Computed values

Q: What does r²SCAN+D4 give for rhombohedral NaZnTeH (R-3m, no. 166)?
A: The calculated energy gap is 2.56 eV.

Task: estimate the r2SCAN meta-GGA result for tetragonal Cu₆ZnFe₂Sn₃S₁₂ (I-4, no. 82).
Answer: elastic tensor component C11 98.3 GPa, elastic tensor component C12 64.2 GPa, elastic tensor component C13 64.0 GPa, elastic tensor component C33 104 GPa, elastic tensor component C44 43.1 GPa and elastic tensor component C66 41.8 GPa